{"formula": "rutile CrO2", "sg": "P42/mnm", "xc": "the RPA on a second structure type (on r2SCAN's orbitals)", "relative energy of the fluorite form by the RPA [meV per atom]": 218, "absolute RPA energy difference from the fluorite form [meV per atom]": 218}